First-principles data

CaAl4 [I4/mmm], substitutional La on the Ca site (La_Ca), site fraction 1/9 by AM05 -> DOS within ~0.4 eV of E_F 0.366 states/eV per atom
Ti3Ir2Zn3 [P-62m], neutral native Zn interstitial (Zn_i), 24-atom simulation cell by DFT-HSE06 -> DOS within ~0.4 eV of E_F 0.420 states/eV per atom
BaScIrO6 [P312], neutral native Sc interstitial (Sc_i), 27-atom simulation cell by DFT (LDA) -> DOS within ~0.4 eV of E_F 0.409 states/eV per atom, spin polarisation of the electronic states near the Fermi level 9.41 %, net spin magnetisation per cell 8.735 μB, largest atomic spin magnetic moment 1.384 μB
RhIn2 [P4/mmm] by DFT (LDA) -> DOS within ~0.4 eV of E_F 0.509 states/eV per atom
VMoNbS6, neutral S monovacancy (v_S) (next to 2 Mo and 1 V) in a sheet, 27-atom simulation cell by DFT-PBEsol -> DOS within ~0.4 eV of E_F 0.465 states/eV per atom
TiMo3S2Se6 [P3m1], biaxially strained by -3% in the (0001) plane by r²SCAN+D3(BJ) -> DOS within ~0.4 eV of E_F 0.154 states/eV per atom, energy relative to the unstrained structure 27.05 meV per atom, average in-plane normal stress (+ tensile, − compressive) -7.440 GPa
MoIr2Ga [P4/mmm] by BLYP -> DOS within ~0.4 eV of E_F 0.455 states/eV per atom
HgBiAs [P3m1] by MVS -> DOS within ~0.4 eV of E_F 0.233 states/eV per atom
La6Ir2PtNi [R3], Au substituting for Pt, 1 in 4 by r²SCAN+SOC -> DOS within ~0.4 eV of E_F 0.779 states/eV per atom
La3In4Ge [I4/mcm], neutral In monovacancy (V_In), 32-atom simulation cell by DFT-PBEsol -> DOS within ~0.4 eV of E_F 0.669 states/eV per atom
Zr4Ni4LiAg [P4/m] by DFT (LDA) -> DOS within ~0.4 eV of E_F 0.758 states/eV per atom
Pt9AlSn2 [P4/mmm], neutral Sn vacancy, 24-atom cell by OFR2 -> DOS within ~0.4 eV of E_F 0.634 states/eV per atom
Ta3Nb3W2C4 [P3m1], substitutional B on the C site (B_C) (next to 3 Nb and 3 W), site fraction 1/16 by DFT-HSE06 -> DOS within ~0.4 eV of E_F 0.279 states/eV per atom
TaW3S7Te [P3m1], +3% uniaxial deformation along [11-20] by rev-vdW-DF2 -> DOS within ~0.4 eV of E_F 0.213 states/eV per atom, energy relative to the unstrained structure 9.763 meV per atom, uniaxial stress (tension positive) 5.332 GPa
CdTi2C [R-3m] by r²SCAN-L -> DOS within ~0.4 eV of E_F 0.537 states/eV per atom
gamma-titanium aluminide [P4/mmm] by BLYP -> DOS within ~0.4 eV of E_F 0.897 states/eV per atom
Ba3FeSn2O9 [P-3m1] by LDA+U -> DOS within ~0.4 eV of E_F 0.379 states/eV per atom, spin polarisation of the electronic states near the Fermi level 23.15 %, largest atomic spin magnetic moment 3.855 μB
Sc6CrIr5 [Immm], 6 GPa by MVS -> DOS within ~0.4 eV of E_F 0.224 states/eV per atom, spin polarisation of the electronic states near the Fermi level 19.69 %, largest atomic spin magnetic moment 3.608 μB
Hf4CuS8 [I-4m2], neutral S monovacancy (V_S) (3-fold site), 26-atom simulation cell by DFT-PBEsol -> DOS within ~0.4 eV of E_F 0.395 states/eV per atom
Fe3AlSiGe [P4/mmm] by DFT-PBEsol -> DOS within ~0.4 eV of E_F 0.695 states/eV per atom
titanium monosulfide [P-6m2] by MS2 -> DOS within ~0.4 eV of E_F 0.257 states/eV per atom